First-principles data

- TiV3In2C2 (space group P3m1): r2SCAN meta-GGA B0 140 GPa
- Ca3Bi3As2PSeS2 (space group P1): r2SCAN meta-GGA B0 53 GPa
- alpha-VIr: PET-OMAD-S (machine-learned potential) B0 280 GPa
- ordered Cs0.8Rb0.2Br (space group Immm): r2SCAN+rVV10 B0 14 GPa
- CsTa13GaTe4 (space group Pmmm): r2SCAN meta-GGA B0 66 GPa
- LaRhPtGe2 (space group P4/nmm): r2SCAN meta-GGA B0 140 GPa
- Mo3Al2Ge4 (space group C2): r2SCAN meta-GGA B0 178 GPa
- LuScCCl2 (space group P2/m): SevenNet-l3i5+D3(BJ) (machine-learned potential) B0 38 GPa
- TaAgAl2 (space group P4/mmm): r2SCAN meta-GGA B0 147 GPa
- Mg4Zn3O7 (space group I4/mmm): DFT (PBEsol) B0 172 GPa
- Sr2TiGeO6 (space group P4/mmm): DFT-LDA B0 200 GPa
- LaAuIn5 (space group P4/mmm): HSE06 hybrid DFT B0 60 GPa